NaBiPd₂F₈ in I422 was studied in r2SCAN shifted to the HSE06 gap, where its direct absorption onset at α = 1 μm⁻¹ equals 3.37 eV, its calculated onset–gap separation (E_onset − E_gap) equals 0.16 eV, its direct absorption onset at α = 10 μm⁻¹ equals 4.16 eV, its absorption coefficient at 589 nm from direct transitions equals 0.00 per μm and its ideal solar conversion efficiency of a 0.5 micron thick PV cell without phonon-assisted absorption equals 1.9 %.